DFT results

Within r2SCAN+U, Ba2CoSi2O7 (space group P-421m) is found to have an energy separation to the next valence band of the same spin of 0.39 eV.
The (230) surface of GeI3 (space group Pnma) was studied in r2SCAN+rVV10, where its surface energy equals 0.12 J/m2.
Al(110) on top of ZnV₂O₆(001) was studied in r2SCAN+rVV10 with HSE06 band edges (remark: this method failed a lab check: a barrier's change between two metals on one substrate), where its electron barrier height equals 0.505 eV and its hole barrier height equals 3.08 eV.
Within hybrid DFT (HSE06), a random alloy of ZnTi0.375Ge0.625O3 (space group R-3) is found to have a calculated band gap in the presence of spin-orbit coupling of 4.82 eV.
Tm2Cr2C3 (space group C2/m) was studied in DFT (r2SCAN), where its modulus of rigidity equals 85.2 GPa, its Young's modulus (Y) equals 218 GPa, its Poisson ratio (ν) equals 0.28, its density equals 8.75 g/cc, its bulk modulus −V(∂P/∂V) equals 163 GPa and its elastic anisotropy index Aᵁ equals 0.51.
Within DFT (r2SCAN), tetragonal sodium palladium hydride NaPdH₂ (space group P4/mmm) is found to have a lightness (L*) of 81, a CIE a* of -16, a CIELAB yellow-blue coordinate b* of 19 and a metric chroma C*_ab of 25.
Within DFT (r2SCAN), Nb6Mo5Ga (space group Immm) is found to have a formation energy per atom of -0.16 eV per atom.
Within r2SCAN+rVV10, the (12-1) surface of TlSb3S5 (space group P21/c) is found to have a surface energy of 0.30 J/m2.